First-principles data

compound & symmetry & functional & result \\
\hline
Pt$_7$Ni$_2$La$_3$ & R$\bar{3}$m, rhombohedral & r2SCAN & Pt 5d electron count per atom (filled states) 8.9; DOS-weighted average of E − E$_F$ over occupied Pt 5d states -3.60 eV \\
RuLa$_3$Ca$_2$ & Immm, orthorhombic & r2SCAN & La 5d electron count per atom (filled states) 2.2; DOS-weighted average of E − E$_F$ over occupied La 5d states -1.46 eV; La 4f electron count per atom (filled states) 0.2; DOS-weighted average of E − E$_F$ over occupied La 4f states -1.65 eV; Ru 4d electron count per atom (filled states) 7.4; DOS-weighted average of E − E$_F$ over occupied Ru 4d states -2.29 eV \\
SnPdSm & Pnma, orthorhombic & r2SCAN & Sm 5d electron count per atom (filled states) 2.1; DOS-weighted average of E − E$_F$ over occupied Sm 5d states -2.20 eV; Pd 4d electron count per atom (filled states) 9.3; DOS-weighted average of E − E$_F$ over occupied Pd 4d states -3.21 eV; Sn 5s electron count per atom (filled states) 1.3; DOS-weighted average of E − E$_F$ over occupied Sn 5s states -7.65 eV \\
C$_{20}$H$_{17}$ClN$_2$O$_4$ & P1, triclinic & r²SCAN+rVV10 & N 2p electron count per atom (filled states) 3.3; occupied N 2p band center relative to the valence band maximum -6.06 eV; Cl 3p electron count per atom (filled states) 1.4; occupied Cl 3p band center relative to the valence band maximum -7.61 eV \\
AlPt$_6$Fe$_5$ & Cmmm, orthorhombic & r2SCAN & Fe 3d electron count per atom (filled states) 6.5; DOS-weighted average of E − E$_F$ over occupied Fe 3d states -3.36 eV; Pt 5d electron count per atom (filled states) 9.0; DOS-weighted average of E − E$_F$ over occupied Pt 5d states -3.94 eV; Al 3p electron count per atom (filled states) 2.4; DOS-weighted average of E − E$_F$ over occupied Al 3p states -4.69 eV \\
W$_3$Ta$_5$ & Cmmm, orthorhombic & r2SCAN & Ta 5d electron count per atom (filled states) 4.0; DOS-weighted average of E − E$_F$ over occupied Ta 5d states -2.02 eV; W 5d electron count per atom (filled states) 5.0; DOS-weighted average of E − E$_F$ over occupied W 5d states -2.02 eV \\
ZnFe$_3$P$_4$O$_{14}$ & P2$_1$/c, monoclinic & r²SCAN+U & O 2p electron count per atom (filled states) 4.9; occupied O 2p band center relative to the valence band maximum -4.84 eV \\
AlGa$_2$Au$_6$ & C2/m, monoclinic & r2SCAN & Au 5d electron count per atom (filled states) 9.7; DOS-weighted average of E − E$_F$ over occupied Au 5d states -4.81 eV; Ga 4s electron count per atom (filled states) 1.4; DOS-weighted average of E − E$_F$ over occupied Ga 4s states -6.45 eV; Ga 4p electron count per atom (filled states) 2.2; DOS-weighted average of E − E$_F$ over occupied Ga 4p states -4.26 eV \\
TiO & Pm, monoclinic & r²SCAN+U & Ti 3d electron count per atom (filled states) 2.6; DOS-weighted average of E − E$_F$ over occupied Ti 3d states -3.24 eV; O 2p electron count per atom (filled states) 4.9; DOS-weighted average of E − E$_F$ over occupied O 2p states -7.13 eV \\
C$_{16}$H$_{18}$Au$_2$Cl$_2$S$_2$ & P2$_1$/c, monoclinic & r²SCAN+rVV10 & Au 5d electron count per atom (filled states) 9.6; occupied Au 5d band center relative to the valence band maximum -2.04 eV; C 2p electron count per atom (filled states) 3.1; H 1s electron count per atom (filled states) 0.7; occupied H 1s band center relative to the valence band maximum -5.21 eV; S 3p electron count per atom (filled states) 4.0 \\
AlGa$_2$ZnAs$_4$ & I$\bar{4}$2m, tetragonal & r2SCAN & Zn 3d electron count per atom (filled states) 10; DOS-weighted average of E − E$_F$ over occupied Zn 3d states -6.53 eV; Ga 4s electron count per atom (filled states) 1.1; DOS-weighted average of E − E$_F$ over occupied Ga 4s states -6.57 eV; Ga 4p electron count per atom (filled states) 1.8; Al 3p electron count per atom (filled states) 1.8 \\
NiTaP$_2$ & Pnma, orthorhombic & r2SCAN & Ta 5d electron count per atom (filled states) 4.2; DOS-weighted average of E − E$_F$ over occupied Ta 5d states -3.73 eV; Ni 3d electron count per atom (filled states) 8.8; DOS-weighted average of E − E$_F$ over occupied Ni 3d states -2.83 eV; P 3p electron count per atom (filled states) 3.6; DOS-weighted average of E − E$_F$ over occupied P 3p states -4.82 eV \\